Simulation summary

## HoHBr2 in P63/mmc
rev-vdW-DF2 results
E_f: -1.58 eV per atom

## orthorhombic IrHfSb in Pnma, orthorhombic
rev-vdW-DF2 results
E_f: -0.58 eV per atom

## monoclinic strontium disulfide (SrS2) in C2/c, monoclinic
r2SCAN results
E_f: -1.62 eV per atom

## rhombohedral InCl3O6 in R32, rhombohedral
r2SCAN results
E_f: -0.20 eV per atom

## ScAlB2N4 in Pm
MACE-MPA-0 (machine-learned potential) results
E_f: -1.03 eV per atom

## triclinic SbOCl2 in P-1, triclinic
r2SCAN+D4 results
E_f: -0.95 eV per atom

## LiCaSbO4 in P2/c
r2SCAN results
E_f: -2.19 eV per atom

## LuB2C2 in I4/mcm
r2SCAN results
E_f: -0.46 eV per atom

## tetragonal Zn3STe2 in I-4m2, tetragonal
LDA results
remark: doubtful: it includes the strain energy of another functional's geometry
E_f: -0.51 eV per atom

## trigonal cadmium pertechnetate (CdTc2O8) in P-3m1, trigonal
r2SCAN results
E_f: -1.49 eV per atom

## cubic BeNi2Mn in Fm-3m, cubic
r2SCAN results
E_f: -0.29 eV per atom

## hexagonal CoRbF4 in P-62m, hexagonal
r2SCAN+U results
E_f: -2.50 eV per atom